Computed values

[HSE06] monoclinic RuTe8Cl2 (space group C2/c): calculated minimum vertical gap between the valence and conduction bands = 0.73 eV, calculated band gap in the presence of spin-orbit coupling = 0.70 eV, calculated direct gap Eg,dir with spin-orbit coupling included = 0.72 eV
[r2SCAN+rVV10] triclinic C10H5FO3 (space group P-1): E_above_hull = 298 meV/atom, cohesive energy = 5.51 eV atom⁻¹, mass per unit volume = 1.74 g/cm3
[r2SCAN] orthorhombic Fe4WGe (space group Imma): total magnetic moment per atom = 0.00 μB per atom
[HSE06] tetragonal Ni2ZrSi2 (space group I4/mmm): average DOS within approximately ±0.4 eV of the Fermi level = 0.387 states/eV per atom
[r2SCAN shifted to the HSE06 gap] LiScO2 (space group I41/amd): optical absorption edge at 1 μm⁻¹ (direct transitions only) = 6.39 eV, calculated offset of the absorption onset above the band gap = 0.64 eV, optical absorption edge at 10 μm⁻¹ (direct transitions only) = 6.68 eV, linear absorption coefficient (direct transitions, 589 nm) = 0.00 per μm, ideal PCE at 0.5 μm absorber thickness (direct transitions only) = 0.0 %
[HSE06] orthorhombic lithium tetrahydroborate: calculated bandgap energy = 8.43 eV
[r2SCAN+U] FeMgAg2F7 weberite: conduction-band density-of-states effective mass = 21 m₀, electron effective density of states (Nc) at 300 K = 2.4e+21 cm⁻³, ΔE to next CB (same spin) = 0.04 eV, effective mass of holes = 22 m₀, hole DOS effective mass = 20 m₀, valence band effective density of states Nv at 300 K = 2.3e+21 cm⁻³
[r2SCAN+rVV10] tetragonal TaK2CsPo4 (space group I-42m): cell volume per atom = 43.0 Å³/atom